DFT results

Compound, Symmetry, Method, Formation energy from the elements [eV/atom]
Ti₂IrCu₅, "C222, orthorhombic", PBEsol, -0.23
YAgO₂, "R3̄m, rhombohedral", r2SCANh, -2.50